DFT results

Task: estimate the PBEsol+DMFT at 600 K with a fixed double counting, paramagnetic result for NaFeP in P4/nmm (double counting: fixed, kelvin: 600).
Answer: PM-state E_gap (DMFT) 0.0 eV, DMFT mass enhancement 1.9, γ per formula unit (DMFT) 7.0 mJ/(mol K²), max. long-lived local moment mz (DMFT, PM phase) 0.7 μ_B and maximum instantaneous local moment along a single axis (DMFT) 1.96 μ_B

Task: estimate the LDA result for ordered Mg0.75Zn0.25O in P4/mmm, No. 123.
Answer: calculated band-gap energy 2.60 eV

Task: estimate the r²SCAN+D3 result for Gd1 S1 Se1 in Cmce, No. 64.
Answer: V/N 24.3 Å³/atom

Experiment gives BaCN2 (orthorhombic, Pn21a or Pnma) a density of 3.11 g/cm³ (single crystal, X-ray density, X-ray diffraction).
Task: estimate the r²SCAN+rVV10 result for tetragonal barium carbodiimide.
Answer: volumetric mass density 4.59 g/cm³, formation energy with respect to competing phases -424 meV atom⁻¹ and atomization energy per atom 5.87 eV/atom